Crystal  Symmetry  System  Theory  Result
K3GaO3  C2/m, no. 12  H_i defect  the study of a defect (r2SCAN, against HSE06's band edges)  ΔEf of the defect at midgap under optimal growth conditions for its formation 0.49 eV
BaAsSe3  P21/c  interstitial H  the study of a defect (r2SCAN+rVV10, against HSE06's band edges)  ΔEf of the defect at midgap under optimal growth conditions for its formation 1.38 eV
AgTa3O8  C2/c  N on O's site  the study of a defect (r2SCAN, against HSE06's band edges)  ΔEf of the defect at midgap under optimal growth conditions for its formation 3.85 eV
CdSnO3  Pnma, no. 62  H_i defect  the study of a defect (r2SCAN, against HSE06's band edges)  ΔEf of the defect at midgap under optimal growth conditions for its formation -0.60 eV
SbPO4  P2_1/m, no. 11  Si_P defect  the study of a defect (r2SCAN+rVV10, against HSE06's band edges, with one trapped carrier's self-interaction removed)  ΔEf of the defect at midgap under optimal growth conditions for its formation 0.22 eV
RbLuZnTe3  Cmcm, no. 63  H_i defect  the study of a defect (r2SCAN+rVV10, against HSE06's band edges)  ΔEf of the defect at midgap under optimal growth conditions for its formation 1.93 eV; formation energy of interstitial H⁺ with the Fermi level at the valence band maximum 1.20 eV
ThSnCl6  P-6, no. 174  In_Sn defect  the study of a defect (r2SCAN+rVV10, against HSE06's band edges)  ΔEf of the defect at midgap under optimal growth conditions for its formation 0.49 eV; classical carrier capture barrier ΔEb 0.35 eV
anti-CdCl2-type Cs2O  -  H_i defect  the study of a defect (r2SCAN+rVV10, against HSE06's band edges)  ΔEf of the defect at midgap under optimal growth conditions for its formation -0.26 eV
antifluorite Li2Te  -  Va_Li defect  the study of a defect (r2SCAN, against HSE06's band edges, with one trapped carrier's self-interaction removed)  ΔEf of the defect at midgap under optimal growth conditions for its formation 0.01 eV
Pb2CrO5  C2/m, no. 12  Tl_Pb defect  the study of a defect (r2SCAN, against HSE06's band edges)  ΔEf of the defect at midgap under optimal growth conditions for its formation 0.84 eV
ordered Cd0.25Zn0.75Se  P-43m, no. 215  Li_Zn defect  the study of a defect (r2SCAN, against HSE06's band edges, with one trapped carrier's self-interaction removed)  ΔEf of the defect at midgap under optimal growth conditions for its formation 0.08 eV
Pb4PtTi3O12  I4mm, no. 107  Tl_Pb defect  the study of a defect (r2SCAN, against HSE06's band edges)  ΔEf of the defect at midgap under optimal growth conditions for its formation 1.04 eV; classical carrier capture barrier ΔEb 0.25 eV
YCuSe2  P3m1  interstitial H  the study of a defect (r2SCAN, against HSE06's band edges)  ΔEf of the defect at midgap under optimal growth conditions for its formation 1.80 eV; ΔE_form(H_i, q = +1, EF = E_VBM) for a H2 gas reservoir 1.11 eV
NaTaO2  P6_3/mmc, no. 194  H_i defect  the study of a defect (r2SCAN+rVV10, against HSE06's band edges)  ΔEf of the defect at midgap under optimal growth conditions for its formation 2.67 eV